Sr5SnSe6 [C2/m, monoclinic]; r2SCAN; r²SCAN bandgap excluding SOC: 2.35 eV
orthorhombic PdGe; PBEsol; ΔE_f: -0.5 eV atom⁻¹
Sr2RuH6 [Fm-3m, cubic]; HISS+SOC; theoretical smallest direct gap: 4.306 eV
MgBe2ZnSe3S [Cm, monoclinic]; r2SCAN; mean nearest-neighbour (NN) distance of selenium for a coordination number of 4: 2.373 Å; mean nearest-neighbour (NN) distance of sulfur for a coordination number of 4: 2.285 Å